compound  space group  functional  reflectivity (450 nm) [%]  reflectivity (550 nm) [%]  reflectivity (633 nm) [%]  reflectivity (650 nm) [%]
Eu2CdTl  Fm-3m  r2SCAN  60  57  53  52